Computed values

Sc₃Pd₂ (space group P4/mbm)
functional: r2SCAN
E_above_hull: 56 meV per atom
cohesive energy: 4.76 eV atom⁻¹
total DOS at the Fermi energy: 0.69 per eV per atom
Sommerfeld constant without mass enhancement: 8.15 mJ/(mol K²)
ρ: 5.83 g/cm³

Ca₆Mg₂C (space group Fm3̄m)
functional: PBEsol
minimum optical phonon frequency ω_min at the Γ point (imaginary modes negative): 45.75 cm^-1
orientation-averaged linear thermal expansion coefficient α_L(300 K): 16.70 10⁻⁶/K
macroscopic Grüneisen parameter at 300 K: 0.991
heat capacity at constant pressure (300 K): 219.69 J/(mol K)
third-law entropy at 298.15 K: 319.86 J/(mol K)

Pd₂Ga
functional: r2SCAN
(V_compound − V_elements)/V_elements: -10.7 %
energy of formation ΔE_f: -189.3 kJ/mol
energy relative to competing phases: -10.2 kJ/mol
modulus of elasticity: 135 GPa
modulus of hydrostatic compression: 165 GPa
shear modulus: 49 GPa

In₈W₇Se₁₅S₇ (space group R3)
functional: r²SCAN+rVV10, harmonic, at constant volume
harmonic vibrational heat capacity at 298 K calculated with r2SCAN: 847 J/(mol K)

RbCdIn6 (space group P4/mmm)
functional: r2SCAN
E_above_hull: 1 meV per atom
cohesive energy: 2.19 eV atom⁻¹
total DOS at the Fermi energy: 0.28 per eV per atom
Sommerfeld constant without mass enhancement: 5.20 mJ/(mol K²)
ρ: 6.17 g/cm³

SrCaAl₄O₈ (space group Imm2)
functional: r2SCAN
isochoric molar heat capacity at 50 K: 36 J/(mol K)
isochoric molar heat capacity at 100 K: 95 J/(mol K)
isochoric molar heat capacity at 200 K: 185 J/(mol K)
isochoric molar heat capacity at 298 K: 241 J/(mol K)
isochoric molar heat capacity at 600 K: 312 J/(mol K)
isochoric molar heat capacity at 1000 K: 335 J/(mol K)

Mn₂Fe (space group C2/c)
functional: r2SCAN
E_above_hull: 133 meV per atom
cohesive energy: 3.57 eV atom⁻¹
total DOS at the Fermi energy: 0.61 per eV per atom
Sommerfeld constant without mass enhancement: 4.29 mJ/(mol K²)
ρ: 7.09 g/cm³

Ni2Cu3Au4 (space group C2/m)
functional: r2SCAN
E_above_hull: 75 meV per atom
cohesive energy: 3.82 eV atom⁻¹
total DOS at the Fermi energy: 0.43 per eV per atom
Sommerfeld constant without mass enhancement: 9.18 mJ/(mol K²)
ρ: 14.49 g/cm³
SOC-corrected formation energy: 0.017 eV atom⁻¹

MnPdP (space group P4/nmm)
functional: r2SCAN
E_above_hull: 57 meV per atom
cohesive energy: 4.07 eV atom⁻¹
total DOS at the Fermi energy: 0.34 per eV per atom
Sommerfeld constant without mass enhancement: 2.37 mJ/(mol K²)
ρ: 7.99 g/cm³

La6TaO12 (space group R-3)
functional: r2SCAN
50 K vibrational entropy: 42 J/(mol K)
100 K vibrational entropy: 142 J/(mol K)
200 K vibrational entropy: 338 J/(mol K)
298 K vibrational entropy: 490 J/(mol K)
600 K vibrational entropy: 794 J/(mol K)
1000 K vibrational entropy: 1030 J/(mol K)

Ba2Pd6InP (space group R-3m)
functional: r2SCAN
E_above_hull: 20 meV per atom
cohesive energy: 4.17 eV atom⁻¹
total DOS at the Fermi energy: 0.13 per eV per atom
Sommerfeld constant without mass enhancement: 3.0 mJ/(mol K²)
ρ: 7.87 g/cm³

Ca₂LuRuO₆ (space group P2₁/c)
functional: r2SCAN
50 K vibrational entropy: 11 J/(mol K)
100 K vibrational entropy: 49 J/(mol K)
200 K vibrational entropy: 134 J/(mol K)
298 K vibrational entropy: 206 J/(mol K)
600 K vibrational entropy: 359 J/(mol K)
1000 K vibrational entropy: 482 J/(mol K)

Sc₆RhIn₃ (space group P2₁/m)
functional: r2SCAN
E_above_hull: 72 meV per atom
cohesive energy: 4.22 eV atom⁻¹
total DOS at the Fermi energy: 0.60 per eV per atom
Sommerfeld constant without mass enhancement: 14.1 mJ/(mol K²)
ρ: 5.51 g/cm³

SrCa₂RhIn (space group P4/mmm)
functional: r2SCAN
E_above_hull: 91 meV per atom
cohesive energy: 3.12 eV atom⁻¹
total DOS at the Fermi energy: 0.50 per eV per atom
Sommerfeld constant without mass enhancement: 5.90 mJ/(mol K²)
ρ: 4.08 g/cm³

BaPtAg (space group P6̄m2)
functional: r2SCAN
E_above_hull: 92 meV per atom
cohesive energy: 4.04 eV atom⁻¹
total DOS at the Fermi energy: 0.32 per eV per atom
Sommerfeld constant without mass enhancement: 2.28 mJ/(mol K²)
ρ: 8.92 g/cm³
SOC-corrected formation energy: -0.473 eV atom⁻¹

Ca₂AgSn₂ (space group C2/m)
functional: r2SCAN
E_above_hull: 10 meV per atom
cohesive energy: 3.34 eV atom⁻¹
total DOS at the Fermi energy: 0.33 per eV per atom
Sommerfeld constant without mass enhancement: 3.85 mJ/(mol K²)
ρ: 5.23 g/cm³
SOC-corrected formation energy: -0.632 eV atom⁻¹

Sr₂Pd₃O₈ (space group R3̄m)
functional: r2SCAN
50 K vibrational entropy: 16 J/(mol K)
100 K vibrational entropy: 56 J/(mol K)
200 K vibrational entropy: 152 J/(mol K)
298 K vibrational entropy: 240 J/(mol K)
600 K vibrational entropy: 434 J/(mol K)
1000 K vibrational entropy: 593 J/(mol K)

NbRh₆Ir₂ (space group C2/m)
functional: r2SCAN
E_above_hull: 65 meV per atom
cohesive energy: 6.15 eV atom⁻¹
total DOS at the Fermi energy: 1.03 per eV per atom
Sommerfeld constant without mass enhancement: 21.96 mJ/(mol K²)
ρ: 14.21 g/cm³
SOC-corrected formation energy: -0.231 eV atom⁻¹

GaAlO₃ (space group Pna2₁)
functional: r2SCAN
50 K vibrational entropy: 2.5 J/(mol K)
100 K vibrational entropy: 12.5 J/(mol K)
200 K vibrational entropy: 42.0 J/(mol K)
298 K vibrational entropy: 71.5 J/(mol K)
600 K vibrational entropy: 142.0 J/(mol K)
1000 K vibrational entropy: 201.5 J/(mol K)

Zr5TiIr2 (space group P-4m2)
functional: PBEsol+DMFT
electronic heat capacity coefficient: 28.072 mJ/(mol K²)

Sc5MgIr4 (space group P4/mmm)
functional: r2SCAN
E_above_hull: 31 meV per atom
cohesive energy: 5.95 eV atom⁻¹
total DOS at the Fermi energy: 0.37 per eV per atom
Sommerfeld constant without mass enhancement: 8.8 mJ/(mol K²)
ρ: 9.46 g/cm³
SOC-corrected formation energy: -0.904 eV atom⁻¹

MoIr₇ (space group Fm3̄m)
functional: PBEsol+DMFT
electronic heat capacity coefficient: 13.824 mJ/(mol K²)

LaAuSi (space group P6̄m2)
functional: r2SCAN
E_above_hull: 13 meV per atom
cohesive energy: 4.93 eV atom⁻¹
total DOS at the Fermi energy: 0.72 per eV per atom
Sommerfeld constant without mass enhancement: 5.10 mJ/(mol K²)
ρ: 8.59 g/cm³
SOC-corrected formation energy: -0.959 eV atom⁻¹

Na4MnCr3Se8 (space group R-3m)
functional: r2SCAN
E_above_hull: 1 meV per atom
cohesive energy: 3.47 eV atom⁻¹
total DOS at the Fermi energy: 0.14 per eV per atom
Sommerfeld constant without mass enhancement: 5.3 mJ/(mol K²)
ρ: 4.64 g/cm³